Simulation summary

orthorhombic Ga$_{3}$PSe$_{3}$ (space group Pmn2$_{1}$) by r2SCAN (remark: without LO-TO splitting) => top zone-centre optical mode 384 cm⁻¹
Sn3AsO4F3 (space group R3) by SevenNet-0 (machine-learned potential) => lowest optical phonon frequency at Γ (imaginary shown as negative) 49.01 cm⁻¹
Fddd TiSi2(010) on P42/nmc ZrO2(001) by r2SCAN+rVV10 => shortest distance across the interface 1.72 angstrom, dipole potential step across the interface 0.48 eV
tetragonal NiCoRhO$_{4}$ (space group P4$_{1}$22), at 300 K by r2SCAN+U => frequency below which phonons contribute 50% of κ$_{L}$ 68 cm⁻¹, frequency below which phonons contribute 90% of κ$_{L}$ 140 cm⁻¹
orthorhombic SrB$_{2}$Se$_{6}$ (space group Cmce) by r2SCAN+rVV10 => G 11.4 GPa, Young's modulus 30.3 GPa, Poisson's ratio ν 0.33, crystallographic density D$_{x}$ 4.41 g/cc, incompressibility K 26.8 GPa, universal elastic anisotropy (A$_{U}$) 3.2
orthorhombic Sc$_{2}$BiTe (space group Pbcm) by r2SCAN+rVV10 => mean linear thermal expansion coefficient at 300 K within the full quasi-harmonic approximation (r2SCAN) 12.1 ×10⁻⁶ K⁻¹, percentage of the positive CTE contribution offset by negative-Grüneisen modes at 300 K (r2SCAN) 0.00 %
Rb2Pb2PaS6 (space group C2/m) by r2SCAN+rVV10 => absorptive part of the interband relative permittivity at 3 eV 4.1, absorptive part of the interband relative permittivity at 5 eV 11
CdNiCl4 (space group C2/m) by r2SCAN+U+rVV10 shifted to the HSE06 gap => refractive index at 589 nm nearly normal to the bc plane 1.87, n (E ∥ b, λ = 589 nm) 1.93, n(589 nm) at 3° from c 1.93
Ca2AlRuO6 (space group P4/mmm) by r2SCAN + SOC => magneto-crystalline anisotropy energy density K$_{MCA}$ 0.26 MJ/m³, magnetocrystalline anisotropy (MCA) 0.17 meV per magnetic atom
rhombohedral LaAu$_{2}$InO$_{4}$ (space group R3) by r2SCAN => V/N 16.4 A^3/atom
cubic Re$_{3}$As$_{7}$ (space group Im-3m), single germanium impurity atom by r2SCAN (remark: it replaces As; with a chemical potential of 0.0 eV for the replaced atom) => solution energy relative to the elemental solute -0.63 eV
rhombohedral Ba$_{6}$Pt$_{2}$Ag (space group R3) by r2SCAN => density of electronic states at ε$_{F}$ 0.84 per eV per atom
monoclinic C$_{10}$H$_{17}$NO$_{6}$ (space group P2$_{1}$) by r2SCAN+rVV10 => electron m* at 14° relative to [101] 34 m_e, electron effective mass along the b axis 36 m_e
monoclinic SrTiGe$_{2}$O$_{7}$ (space group C2), at 600 K by r2SCAN => lattice thermal conductivity (k$_{L}$) 2.1 W/m-K, monoisotopic lattice thermal conductivity 2.1 W/m-K, lattice thermal conductivity at a grain size of 100 nm 1.9 W/m-K, thermal diffusivity of the lattice 0.71 mm²/s, volumetric specific heat at constant volume 2.95 MJ/(m³ K), heat-capacity-weighted anharmonic phonon linewidth as a percentage of frequency 5.7
lead replacing germanium or silicon at the interface between the Ge layer and the Si$_{0.25}$Ge$_{0.75}$(001) substrate, 1.59×10¹⁴ per cm² by r2SCAN (remark: the alloy is an ordered stand-in) => substitutional impurity energy on the germanium site in the bulk region of Si$_{0.25}$Ge$_{0.75}$, referenced to the principal interface site 0.04 eV, substitutional impurity energy on the silicon site in the bulk region of Si$_{0.25}$Ge$_{0.75}$, referenced to the principal interface site 0.03 eV, energy at the Si site in the sixth atomic layer of Si$_{0.25}$Ge$_{0.75}$ relative to the main interface site 0.03 eV, energy relative to the main interface site (Ge site, third atomic layer of Si$_{0.25}$Ge$_{0.75}$) 0.03 eV, relative energy (Ge site in the 2nd atomic layer of Si$_{0.25}$Ge$_{0.75}$ vs. main interface site) 0.02 eV, relative energy when substituting for Ge in the first Si$_{0.25}$Ge$_{0.75}$ atomic layer (main interface site = 0) 0.04 eV
orthorhombic VMoB$_{2}$ (space group Pmc2$_{1}$) by r2SCAN => magnitude of the Mo quadrupole coupling constant 1.21 MHz, highest pure quadrupole resonance frequency of molybdenum 0.351 MHz
orthorhombic InSnF$_{3}$ (space group Cmc2$_{1}$) by r2SCAN+rVV10 => ionization potential (IP) of the isolated layer 5.73 eV, E$_{vac}$ − E$_{CBM}$ (monolayer) 3.13 eV, single-layer thickness (outermost atoms, center to center) 5.23 angstrom, repeat distance per layer in the bulk 7.80 angstrom, shortest interlayer contact 3.43 angstrom
monoclinic Tl$_{5}$AsS$_{4}$ (space group C2/m) by r2SCAN+rVV10 => energy above the ground-state hull 85 meV per atom, cohesive energy per atom 3.03 eV atom⁻¹, crystallographic density D$_{x}$ 7.63 g/cc, ΔH$_{f}$ (incl. SOC) -0.262 eV atom⁻¹
clinopyroxene CaFeGe$_{2}$O$_{6}$ by r2SCAN+U => incompressibility 109 GPa
interface of KTa$_{0.75}$Sb$_{0.25}$O$_{3}$ with YInO$_{3}$, pseudomorphic on SrTiO$_{3}$(001) by a dielectric-dependent hybrid + SOC (remark: this method failed a lab check: barrier for electrons) => E$_{c}$(YInO$_{3}$) - E$_{c}$(KTa$_{0.75}$Sb$_{0.25}$O$_{3}$) 1.324 eV
rhombohedral PdNiO$_{2}$ (space group R-3m) by PET-OMat-S (machine-learned potential) => lowest optical phonon frequency at Γ (imaginary shown as negative) 151.1 cm⁻¹
TiTa2S4 (space group C2/m) by r2SCAN => density of electronic states at ε$_{F}$ 0.42 per eV per atom
Cu2B2S3Se (space group Pc), -3% uniaxial strain along [100] by r2SCAN => threshold energy for strong absorption (10 per micrometer) 3.013 eV, reflectance (589 nm) 26.84 %, n(589 nm) 3.150, optical constant k at λ = 589 nm 0.003, n(193 nm) 2.535, optical constant k at λ = 193 nm 1.237
NiAl (110) on top of LaB$_{6}$ (111) (calcium hexaboride structure) by r2SCAN+rVV10 => interface separation energy 1.76 J m⁻², work of adhesion (capped at twice the metal surface energy) 1.76 J m⁻², contact angle θ 97 deg, vertical distance across the interface 1.85 angstrom
tetragonal K$_{3}$MgBr$_{5}$ (space group I4/mcm) by r2SCAN+rVV10 => effective mass of conduction electrons within the a–b plane 0.37 m_e, electron effective mass along c 0.35 m_e
monoclinic C$_{12}$H$_{13}$BrO$_{2}$ (space group C2) by r2SCAN+rVV10 shifted to the HSE06 gap => static index of refraction (electronic only) 1.72, ε$_{inf}$ 2.97, n(589 nm) 1.76, double refraction at long wavelengths 0.224, double refraction for 589 nm light 0.249, Abbe coefficient 31
monoclinic Li$_{3}$In$_{3}$CrCl$_{8}$ (space group C2/m) by r2SCAN+U => energy above the ground-state hull 54 meV per atom, crystallographic density D$_{x}$ 3.21 g/cc
TiN (100) (Fm-3m) on a ZnGa$_{2}$Te$_{4}$ (100) (I-4) substrate by r2SCAN+rVV10 with HSE06 band edges (remark: this method failed a lab check: a barrier's change between two metals on one substrate) => n-type barrier height 1.47 eV, p-type barrier height 0.0726 eV
trigonal RbKNaRhH$_{6}$ (space group P3m1) by HSE06 => m$_{e}$* 0.82 m_e
La2Ag3Al4Sn (space group P-4m2) by r2SCAN => zz component of the La electric-field-gradient tensor in its principal axis system 7.22 ×10²¹ V/m², η$_{Q}$(La) 0.72, magnitude of the La quadrupole coupling constant 36.0 MHz, highest pure quadrupole resonance frequency of lanthanum 7.28 MHz, zz component of the Sn electric-field-gradient tensor in its principal axis system -10.6 ×10²¹ V/m², η$_{Q}$(Sn) 0.00
tetragonal RhNi$_{6}$Au (space group P4/mmm) by SOGGA => net magnetic moment μ 0.58 Bohr magnetons per atom
C5H3I2N (space group Fmm2) by LDA => m$_{e}$* 0.78 m_e